Simulation summary

## Ag3Ga2InSe6 [I-4], missing Se atom, Wyckoff site 8g, x = 0.23, y = 0.26, z = 0.12, growth conditions minimizing the defect's E_form
r2SCAN+rVV10 with HSE06 band edges results
remark: further charges may be stable
formation energy with Fermi level in mid gap: 1.55 eV

## Fdd2 Sr3P4(100) on P63/mmc WSe2(0001)
r2SCAN+rVV10 with HSE06 band edges results
valence offset (film less substrate): 0.291 eV
conduction offset (film less substrate): 0.376 eV